DFT results

We ran r2SCAN on Cr2VS4 in Cm (at 600 K) and found that its median mean free path Λ of thermal energy carriers is 25 nm, its median group speed of heat-conducting phonon modes is 3.4 km s⁻¹ and its median heat-carrier lifetime is 6.7 ps.
We ran MACE-MPA-0 (machine-learned potential) on tetragonal As4CuHf2 in P-4m2 and found that its arithmetic mean of the Voigt and Reuss shear moduli is 63.49 GPa, its Young's modulus E in the Hill approximation is 162.2 GPa, its elastic constant C11 is 217.4 GPa, its elastic constant C12 is 90.28 GPa, its elastic constant C13 is 85.35 GPa and its elastic constant C33 is 151.9 GPa.
We ran r2SCAN on Ta_Ti (site 2 of 2) in monoclinic O8Sr2Ti3 in C2/m (1 in 6) and found that its a is 11.76 angstrom, its length of lattice vector b is 6.206 angstrom, its c-axis lattice parameter is 5.142 angstrom, its average distance from the dopant site to its 6 nearest neighbors is 2.006 angstrom and its relative change in volume per atom is 1.814 %.
When rhombohedral S6Sr3U in R-3c is calculated with r2SCAN+rVV10, the U 6d orbital occupancy per atom is 3.1, the U 5f orbital occupancy per atom is 2.8, the U 5f-band center vs. VBM (occupied states) is -1.31 eV, the S 3p orbital occupancy per atom is 4.8 and the S 3p-band center vs. VBM (occupied states) is -1.74 eV.
We ran r2SCAN with hybrid band edges on a P2Ti2O9/GaN stack (remark: a learned potential made the glass; this method failed a lab check: barrier for electrons) and found that its conduction band offset (insulator relative to the semiconductor) is 1.45 eV.
We ran HSE06 on tetragonal Au2S2Sr in I41/amd and found that its computed smallest direct gap is 2.57 eV.
When O vacancy in DyOF in R-3m (in the growth that favours it most) is calculated with r2SCAN with HSE06 band edges (remark: further charges may be stable), the formation energy with the Fermi level at midgap is -1.55 eV.
We ran r2SCAN on tetragonal Ag3Al4Y2Zn in P-4m2 and found that its ħω_p (intraband, unscreened) is 5.43 eV, its minimum principal-axis bare plasma energy ħω_p,min is 5.10 eV, its energy of the lowest-lying plasmon is 12.64 eV, its −Re(ε)/Im(ε) at a wavelength of 633 nm is 0.07, its solar-weighted absorptance of an optically thick sample is 38 % and its luminous transmittance of a 10 nm thick film is 36 %.
When hexagonal Cd3S4Zn in P63mc is calculated with PBEsol, the orientation-averaged phonon thermal conductivity at 300 K is 9.875 W/(m·K), the 300 K lattice thermal conductivity (LTC) transverse to the c axis is 9.394 W/(m·K), the κL,c(300 K) is 10.84 W/(m·K) and the κl,avg (300 K, no isotope scattering) is 10.32 W/(m·K).
We ran r2SCAN+U on monoclinic Co3CuKO8 in C2/m and found that its heat of formation is -1.03 eV per atom.
We ran r2SCAN on orthorhombic In9Ni4Tb11 in Cmmm and found that its average atomic basin volume of terbium from Bader analysis is 19.2 Å³, its average atomic basin volume of nickel from Bader analysis is 20.7 Å³ and its average atomic basin volume of indium from Bader analysis is 30.4 Å³.
We ran r2SCAN with spin–orbit coupling on positive charge carriers (holes) in monoclinic Nb2PdS4Se2 in C2/m (remark: The undoped crystal's own electrons and holes change the coefficient by 10 μV/K or more up to 10²¹ per cm³ at 300 K, up to 10²¹ at 600 K and up to 10²¹ at 900 K, and the second set's often at heavier doping and lower temperature too. Those values, of which some even have their sign reversed, hang on the overlap, and on giving electrons and holes the same relaxation time. r2SCAN can close a real gap) and found that its Seebeck coefficient S at T = 300 K and doping concentration 1e+20 cm⁻³ is -8 uV/K and its Seebeck coefficient S at T = 300 K and doping concentration 1e+21 cm⁻³ is -17 uV/K.
We ran r2SCAN+rVV10 on CsReCl6 in R-3 and found that its DOS at the Fermi level (SOC included) is 0.35 per eV per atom.
We ran HSE06 on tetragonal Al2O6W in P42/mnm and found that its computed bandgap is 3.14 eV.
We ran PET-MAD-S 1.6 (machine-learned potential) on trigonal CN5Zr6 in P-31m and found that its average volume per atom is 12.2 A^3/atom.
We ran HSE06 on Ge_Al in a-Al42.86N14.29O42.86 (remark: this method missed its lab check in oxides; a learned potential made the glass) and found that its trap level σ over sites (vertical transition 0 → +1, energies from Ev) is 0.33 eV, its trap level σ over sites (vertical transition 0 → -1, energies from Ev) is 0.39 eV and its trap level σ over sites (vertical transition -1 → 0, energies from Ev) is 0.52 eV.